First-principles data

marcasite-type RuAs2 in Pnnm / OFR2 / unit cell volume 99.96 Å³ / number of atoms in the cell 6 / volume per atom 16.66 Å³
Ag4Cr3FeO8 in R-3m / PBE+U / unit cell volume (hexagonal axes) 567.4 Å³ / number of atoms in the cell 48
Fe2Al3Si in Fd-3m / r2SCAN / cell volume V (96 atoms) 1235 Å³
W3Mo in Pm-3n / PET-OMAD-S (machine-learned potential) / volume of the unit cell 126.7 Å³ / number of formula units Z 2
Mg8VO9 in P-31m / r2SCAN / unit cell volume (Z = 2) 336.6 Å³ / volume per atom 9.350 Å³
MgCuAs in Pnma / r2SCAN / volume of the conventional unit cell 389.0 Å³ / number of formula units Z 8
ZnCdTe2 in P-4m2 / PBE / volume of the unit cell 129.9 Å³ / number of formula units Z 1 / volume per atom 32.47 Å³
Y2CoCuO6 in R-3 / PET-OMat-S (machine-learned potential) / unit cell volume (hexagonal axes, Z = 3) 324.5 Å³